crystal	space group	system	functional	result
InSc3S6	Fdd2, No. 43	carriers: holes	HSE06 hybrid DFT	HSE06 hole effective mass along the lightest direction 0.52 m_0; HSE06 hole effective mass along the heaviest direction 2.54 m_0; assured DOS mass m_d* for holes from HSE06 0.97 m_0; hole Fermi surface complexity factor (HSE06) 1.2; assured N_v*K* for holes (HSE06) 1.2; minimum same-k energy spacing between the topmost valence band and the next near the valence band maximum in HSE06 0.00 eV
Cd2MgAs2	P-3m1, No. 164	carriers: holes	HSE06 hybrid DFT	HSE06 hole effective mass along the lightest direction 0.36 m_0; HSE06 hole effective mass along the heaviest direction 1.06 m_0; hole density-of-states effective mass (HSE06) 1.74 m_0; assured DOS mass m_d* for holes from HSE06 1.74 m_0; hole Fermi surface complexity factor (HSE06) 4.5; assured N_v*K* for holes (HSE06) 4.5